Computed values

With r²SCAN, we obtain for trigonal Au$_{3}$In$_{2}$ (P-3m1, #164) a r2SCAN work of adhesion to Zn(0001) of 0.81 J m-2, an interface energy γ$_{int}$ with the (0001) face of zinc from r²SCAN of 0.22 J m-2 and a wetting ratio W$_{ad}$/2γ with Zn(0001) (r²SCAN) of 1.039.